| Crystal | Space group | System | Method | Result |
|---|---|---|---|---|
| K2NiF4-type Sr2FeO4 | - | (1 0 1) surface, a half layer of FeO termination above O | DFT (r2SCAN) | specific surface energy 1.4 J/m^2 |
| orthorhombic Ga1 O3 Sc1 | Pnma | - | DFT (r2SCAN) | energy above the convex hull 56 meV per atom; cohesive energy 5.99 eV per atom; density ρ 5.40 g/cc |
| monoclinic Ag2 F4 Mo1 O2 | C2/m | - | r2SCAN+rVV10 | energy above the convex hull 109 meV per atom; cohesive energy 4.18 eV per atom; density ρ 5.89 g/cc |
| triclinic Mg2 O5 Sc2 | P-1 | - | DFT (r2SCAN) | density ρ 3.72 g/cc; decomposition energy (negative if stable) 64 meV per atom; cohesive energy 6.25 eV per atom |